ordered ZnSe0.875S0.125 in F-43m, at 300 K / DFT-r2SCAN / ω at 50% κph accumulation: 38 cm⁻¹ / ω at 90% κph accumulation: 91 cm⁻¹
Ho2Se3 in Fddd, at 300 K / r2SCAN+rVV10 / ω at 50% κph accumulation: 33 cm⁻¹ / ω at 90% κph accumulation: 77 cm⁻¹
PtAlCrO6 in P42nm, at 300 K / DFT-r2SCAN / ω at 50% κph accumulation: 84 cm⁻¹ / ω at 90% κph accumulation: 163 cm⁻¹
MnVO4 in Imma, at 600 K / r2SCAN+U / ω at 50% κph accumulation: 106 cm⁻¹ / ω at 90% κph accumulation: 388 cm⁻¹
Al2O12Si4 in P-1, at 600 K / r2SCAN+rVV10 / ω at 50% κph accumulation: 114 cm⁻¹ / ω at 90% κph accumulation: 325 cm⁻¹
cadmium silicon phosphide in I-42d, at 300 K / DFT-r2SCAN / ω at 50% κph accumulation: 37 cm⁻¹ / ω at 90% κph accumulation: 82 cm⁻¹
magnesium indium telluride in I-4, at 300 K / r2SCAN+rVV10 / ω at 50% κph accumulation: 27 cm⁻¹ / ω at 90% κph accumulation: 53 cm⁻¹
Mo3O14P2Sr in P2_1/m, at 600 K / r2SCAN+U / ω at 90% κph accumulation: 377 cm⁻¹
CuInSe2 in P3m1, at 300 K / r2SCAN+rVV10 / ω at 50% κph accumulation: 32 cm⁻¹ / ω at 90% κph accumulation: 62 cm⁻¹
MnV2Se2S2 in C2/m, at 600 K / DFT-r2SCAN / ω at 50% κph accumulation: 63 cm⁻¹ / ω at 90% κph accumulation: 165 cm⁻¹
CsGa3 in I-4m2, at 600 K / DFT-r2SCAN / ω at 50% κph accumulation: 33 cm⁻¹ / ω at 90% κph accumulation: 79 cm⁻¹
Ba2Nb5O9 in P4/mmm, at 600 K / DFT-r2SCAN / ω at 50% κph accumulation: 105 cm⁻¹ / ω at 90% κph accumulation: 376 cm⁻¹
Ba8Te4Se3S in R-3m, at 300 K / r2SCAN+rVV10 / ω at 50% κph accumulation: 40 cm⁻¹ / ω at 90% κph accumulation: 81 cm⁻¹
double perovskite O6SbSr2Y, at 300 K / DFT-r2SCAN / ω at 50% κph accumulation: 58 cm⁻¹ / ω at 90% κph accumulation: 182 cm⁻¹
yttrium scandate in Ibca, at 300 K / DFT-r2SCAN / ω at 50% κph accumulation: 68 cm⁻¹ / ω at 90% κph accumulation: 158 cm⁻¹
gadolinium orthoferrite in Pnma, at 600 K / r2SCAN+U / ω at 50% κph accumulation: 62 cm⁻¹ / ω at 90% κph accumulation: 258 cm⁻¹